Simulation summary

Bi2SSc2Sr2 (space group I4/mmm, tetragonal)
functional: r2SCAN+rVV10
ratio of absorption cross-section to particle volume for a small sphere suspended in water at wavelengths of 400 to 700 nm: 13 μm²/μm³
ratio of absorption cross-section to particle volume for a small sphere suspended in water at wavelengths of 700 to 1350 nm: 7.5 μm²/μm³

As4P3SY8 (space group R-3m, rhombohedral)
functional: DFT-r2SCAN
ratio of absorption cross-section to particle volume for a small sphere suspended in water at wavelengths of 400 to 700 nm: 11 μm²/μm³
ratio of absorption cross-section to particle volume for a small sphere suspended in water at wavelengths of 700 to 1350 nm: 2.6 μm²/μm³

As2Ta (space group C2/m, monoclinic)
functional: DFT-r2SCAN
ratio of absorption cross-section to particle volume for a small sphere suspended in water at wavelengths of 400 to 700 nm: 6.9 μm²/μm³
ratio of absorption cross-section to particle volume for a small sphere suspended in water at wavelengths of 700 to 1350 nm: 2.8 μm²/μm³

Au5Ca2Pd5 (space group Pmmm, orthorhombic)
functional: DFT-r2SCAN
ratio of absorption cross-section to particle volume for a small sphere suspended in water at wavelengths of 400 to 700 nm: 19 μm²/μm³
ratio of absorption cross-section to particle volume for a small sphere suspended in water at wavelengths of 700 to 1350 nm: 4.6 μm²/μm³

Fe4MgW (space group F-43m, cubic)
functional: DFT-r2SCAN
ratio of absorption cross-section to particle volume for a small sphere suspended in water at wavelengths of 400 to 700 nm: 10 μm²/μm³
ratio of absorption cross-section to particle volume for a small sphere suspended in water at wavelengths of 700 to 1350 nm: 3.9 μm²/μm³

CuFe2Rh5 (space group I4/mmm, tetragonal)
functional: DFT-r2SCAN
ratio of absorption cross-section to particle volume for a small sphere suspended in water at wavelengths of 400 to 700 nm: 9.5 μm²/μm³
ratio of absorption cross-section to particle volume for a small sphere suspended in water at wavelengths of 700 to 1350 nm: 2.7 μm²/μm³

Bi6CaY5 (space group C2/m, monoclinic)
functional: r2SCAN+rVV10
ratio of absorption cross-section to particle volume for a small sphere suspended in water at wavelengths of 400 to 700 nm: 12 μm²/μm³
ratio of absorption cross-section to particle volume for a small sphere suspended in water at wavelengths of 700 to 1350 nm: 7.0 μm²/μm³

Hf6NbBi2 (space group P-62m)
functional: DFT-r2SCAN
ratio of absorption cross-section to particle volume for a small sphere suspended in water at wavelengths of 400 to 700 nm: 12 μm²/μm³
ratio of absorption cross-section to particle volume for a small sphere suspended in water at wavelengths of 700 to 1350 nm: 4.3 μm²/μm³

Nb5Ir4Pt (space group P4/mmm)
functional: DFT-r2SCAN
ratio of absorption cross-section to particle volume for a small sphere suspended in water at wavelengths of 400 to 700 nm: 9.1 μm²/μm³
ratio of absorption cross-section to particle volume for a small sphere suspended in water at wavelengths of 700 to 1350 nm: 5.7 μm²/μm³

BaMg5Si2 (space group Immm, orthorhombic)
functional: DFT-r2SCAN
ratio of absorption cross-section to particle volume for a small sphere suspended in water at wavelengths of 400 to 700 nm: 11 μm²/μm³
ratio of absorption cross-section to particle volume for a small sphere suspended in water at wavelengths of 700 to 1350 nm: 4.0 μm²/μm³

Cu3Ge4IrY2 (space group P-4m2, tetragonal)
functional: DFT-r2SCAN
ratio of absorption cross-section to particle volume for a small sphere suspended in water at wavelengths of 400 to 700 nm: 17 μm²/μm³
ratio of absorption cross-section to particle volume for a small sphere suspended in water at wavelengths of 700 to 1350 nm: 5.9 μm²/μm³

Y2MgPd9 (space group P4/mmm)
functional: DFT-r2SCAN
ratio of absorption cross-section to particle volume for a small sphere suspended in water at wavelengths of 400 to 700 nm: 11 μm²/μm³
ratio of absorption cross-section to particle volume for a small sphere suspended in water at wavelengths of 700 to 1350 nm: 7.9 μm²/μm³

Hf3NiSi3 (space group C2/m)
functional: DFT-r2SCAN
ratio of absorption cross-section to particle volume for a small sphere suspended in water at wavelengths of 400 to 700 nm: 13 μm²/μm³
ratio of absorption cross-section to particle volume for a small sphere suspended in water at wavelengths of 700 to 1350 nm: 5.0 μm²/μm³

CaZr2Zn6 (space group P6/mmm)
functional: DFT-r2SCAN
ratio of absorption cross-section to particle volume for a small sphere suspended in water at wavelengths of 400 to 700 nm: 22 μm²/μm³
ratio of absorption cross-section to particle volume for a small sphere suspended in water at wavelengths of 700 to 1350 nm: 5.4 μm²/μm³

BaGa9Ni2 (space group P6/mmm, hexagonal)
functional: DFT-r2SCAN
ratio of absorption cross-section to particle volume for a small sphere suspended in water at wavelengths of 400 to 700 nm: 10 μm²/μm³
ratio of absorption cross-section to particle volume for a small sphere suspended in water at wavelengths of 700 to 1350 nm: 2.8 μm²/μm³

Ga2Sc2Zn15 (space group R-3m, rhombohedral)
functional: DFT-r2SCAN
ratio of absorption cross-section to particle volume for a small sphere suspended in water at wavelengths of 400 to 700 nm: 7.9 μm²/μm³
ratio of absorption cross-section to particle volume for a small sphere suspended in water at wavelengths of 700 to 1350 nm: 3.7 μm²/μm³

AlCa2Ni4Sn3 (space group P-4m2, tetragonal)
functional: DFT-r2SCAN
ratio of absorption cross-section to particle volume for a small sphere suspended in water at wavelengths of 400 to 700 nm: 28 μm²/μm³
ratio of absorption cross-section to particle volume for a small sphere suspended in water at wavelengths of 700 to 1350 nm: 6.5 μm²/μm³

Pd3RhY4 (space group Pmm2, orthorhombic)
functional: DFT-r2SCAN
ratio of absorption cross-section to particle volume for a small sphere suspended in water at wavelengths of 400 to 700 nm: 19 μm²/μm³
ratio of absorption cross-section to particle volume for a small sphere suspended in water at wavelengths of 700 to 1350 nm: 6.4 μm²/μm³

CuLuSi (space group P6_3/mmc, hexagonal)
functional: DFT-r2SCAN
ratio of absorption cross-section to particle volume for a small sphere suspended in water at wavelengths of 400 to 700 nm: 24 μm²/μm³
ratio of absorption cross-section to particle volume for a small sphere suspended in water at wavelengths of 700 to 1350 nm: 4.0 μm²/μm³

AgAuSe (space group C2/m, monoclinic)
functional: DFT-r2SCAN
ratio of absorption cross-section to particle volume for a small sphere suspended in water at wavelengths of 400 to 700 nm: 7.6 μm²/μm³
ratio of absorption cross-section to particle volume for a small sphere suspended in water at wavelengths of 700 to 1350 nm: 1.3 μm²/μm³

Y6GeSe2S3 (space group C2/m)
functional: DFT-r2SCAN
ratio of absorption cross-section to particle volume for a small sphere suspended in water at wavelengths of 400 to 700 nm: 22 μm²/μm³
ratio of absorption cross-section to particle volume for a small sphere suspended in water at wavelengths of 700 to 1350 nm: 22 μm²/μm³

Pd8Sb3 (space group R-3c)
functional: DFT-r2SCAN
ratio of absorption cross-section to particle volume for a small sphere suspended in water at wavelengths of 400 to 700 nm: 22 μm²/μm³
ratio of absorption cross-section to particle volume for a small sphere suspended in water at wavelengths of 700 to 1350 nm: 4.9 μm²/μm³

AgCaMgSr (space group F-43m, cubic)
functional: DFT-r2SCAN
ratio of absorption cross-section to particle volume for a small sphere suspended in water at wavelengths of 400 to 700 nm: 37 μm²/μm³
ratio of absorption cross-section to particle volume for a small sphere suspended in water at wavelengths of 700 to 1350 nm: 10 μm²/μm³

CuHf2Mn (space group P4/mmm, tetragonal)
functional: DFT-r2SCAN
ratio of absorption cross-section to particle volume for a small sphere suspended in water at wavelengths of 400 to 700 nm: 19 μm²/μm³
ratio of absorption cross-section to particle volume for a small sphere suspended in water at wavelengths of 700 to 1350 nm: 7.5 μm²/μm³